| Compound | Symmetry | Theory | Result |
|---|---|---|---|
| NpH2Br | R-3m | r²SCAN+rVV10 | conduction-band density-of-states effective mass 10 mₑ; N_C (300 K) 7.9e+20 cm^-3; energy offset of the next same-spin conduction band 0.33 eV; hole eff. mass 7.3 mₑ; density-of-states mass m_d* for holes 10 mₑ; hole effective density of states (Nv) at 300 K 8.3e+20 cm^-3 |
| C26H36Cd2N2S6 | P-1 | r²SCAN+rVV10 | conduction-band density-of-states effective mass 5.8 mₑ; N_C (300 K) 3.5e+20 cm^-3; energy of the next conduction band above the lowest one 0.01 eV; hole eff. mass 8.3 mₑ; density-of-states mass m_d* for holes 11 mₑ; hole effective density of states (Nv) at 300 K 8.9e+20 cm^-3 |
| ZnHfF6 | Fm-3m | r2SCAN | conduction-band density-of-states effective mass 0.59 mₑ; N_C (300 K) 1.1e+19 cm^-3; energy of the next conduction band above the lowest one 0.74 eV; hole eff. mass 1.5 mₑ; density-of-states mass m_d* for holes 13 mₑ; hole effective density of states (Nv) at 300 K 1.2e+21 cm^-3 |
| PdH2I4 | P-1 | r²SCAN+rVV10 | conduction-band density-of-states effective mass 2.9 mₑ; N_C (300 K) 1.2e+20 cm^-3; energy of the next conduction band above the lowest one 2.63 eV; hole eff. mass 1.4 mₑ; density-of-states mass m_d* for holes 2.6 mₑ; hole effective density of states (Nv) at 300 K 1.1e+20 cm^-3 |
| YbMgH4 | Cmc2_1 | r2SCAN | conduction-band density-of-states effective mass 1.6 mₑ; N_C (300 K) 5.3e+19 cm^-3; energy of the next conduction band above the lowest one 1.10 eV; hole eff. mass 11 mₑ; density-of-states mass m_d* for holes 12 mₑ; hole effective density of states (Nv) at 300 K 1e+21 cm^-3 |
| Ba4CoNbO8 | Cmmm | r²SCAN+U | conduction-band density-of-states effective mass 20 mₑ; N_C (300 K) 2.2e+21 cm^-3; energy offset of the next same-spin conduction band 0.00 eV; hole eff. mass 4.3 mₑ; density-of-states mass m_d* for holes 3.8 mₑ; hole effective density of states (Nv) at 300 K 1.9e+20 cm^-3 |
| ordered GeTe0.75Se0.25 | R3m | r²SCAN+rVV10 | conduction-band density-of-states effective mass 0.84 mₑ; N_C (300 K) 1.9e+19 cm^-3; energy of the next conduction band above the lowest one 0.24 eV; hole eff. mass 0.20 mₑ; density-of-states mass m_d* for holes 0.77 mₑ; hole effective density of states (Nv) at 300 K 1.7e+19 cm^-3 |
| Ti5V(PO4)6 | P1 | r²SCAN+U | conduction-band density-of-states effective mass 21 mₑ; N_C (300 K) 2.4e+21 cm^-3; energy offset of the next same-spin conduction band 0.02 eV; density-of-states mass m_d* for holes 16 mₑ; hole effective density of states (Nv) at 300 K 1.6e+21 cm^-3; energy offset ΔE to the next same-spin valence band 0.31 eV |